DFT results

Formula	Symmetry	Method	Remark	net magnetic moment per f.u. [μB]
Ag₂MgSiS₄	Pmn2₁	DFT-r2SCAN	-	0.00
Sc₂MnS₄Cl₂	I4/mmm	DFT (LDA)	another spin order may be lower	3.00
gamma-In2S3	P-3m1	HSE06+D3	-	0.00
CuSc₃O₆	Cmmm	DFT-r2SCAN	-	0.00
Sr₄ZrRu₃O₁₂	C2/m	DFT-r2SCAN	the magnetic order is undecided	0.00
Hg₃Te₂I₂	C2	r²SCAN+rVV10	-	0.00
CuIn₂Si₂As₅	P1	DFT-HSE06	-	0.00
MnFe₂Ni₃	P2/m	DFT-r2SCAN	another spin order may be lower	10.87
Sr₂MgF₆	C2/c	DFT-r2SCAN	-	0.00
Bi2ZrO4Se	P4/mmm	DFT-r2SCAN	-	0.00
UAs (uranium arsenide)	Fm3̄m	DFT-r2SCAN	another spin order may be lower	2.48
RbLiMnO₂	P3m1	DFT-r2SCAN	-	0.00